Calculated properties

When ReHgNaO4 [Cmcm] is calculated with r2SCAN+rVV10 shifted to the HSE06 gap, the direct absorption edge (α = 1 μm⁻¹) is 3.63 eV, the calculated absorption onset energy minus bandgap is 0.26 eV, the direct absorption edge (α = 10 μm⁻¹) is 3.97 eV, the direct optical absorption coefficient α at λ = 589 nm is 0.00 per μm and the ideal solar cell efficiency for a 0.5 μm thick absorber with direct absorption only is 0.8 %.
When ReKF8 [P4/nmm] is calculated with r2SCAN shifted to the HSE06 gap, the direct absorption edge (α = 1 μm⁻¹) is 4.05 eV, the calculated absorption onset energy minus bandgap is 0.42 eV, the direct absorption edge (α = 10 μm⁻¹) is 4.69 eV, the direct optical absorption coefficient α at λ = 589 nm is 0.00 per μm and the ideal solar cell efficiency for a 0.5 μm thick absorber with direct absorption only is 0.1 %.